{"compound": "WMoSi4C6", "space_group": "P3m1", "method": "r²SCAN", "a-axis length [angstrom]": 3.096, "lattice parameter c [angstrom]": 16.17, "density [g/cm3]": 5.744, "nearest-neighbor distance averaged over all atoms [angstrom]": 1.909}
{"compound": "Na2NpF8", "space_group": "I4/mmm", "method": "r2SCAN+U", "magnetisation μ_0M [T]": 0.074}